compound & symmetry & case & method & ρλ along the c-axis [10⁻¹⁶ Ω m²] \\
\hline
Au₅Ag & P4/mmm & - & GGA-PBEsol & 10.10 \\
SrLaGa₄ & I4̄m2 & on the lattice of SrLaSi4 & GGA-PBEsol & 10.76 \\
CaZn4 & I4/mmm & - & GGA-PBEsol & 10.06 \\
Ag₂AuIn & R3m & on the lattice of Ag2ZnIn & r²SCAN & 11.72 \\
V₂RhGa & P4/mmm & - & r²SCAN & 9.315 \\